Computed values

formula	space group	system	functional	remark	energy relative to the I-4 order with 100% unlike pairs [meV/atom]
KGaGeO4	I-4	I-4 order with 33% unlike pairs	HSE06 hybrid DFT	doubtful: it includes the strain energy of another functional's geometry	69.15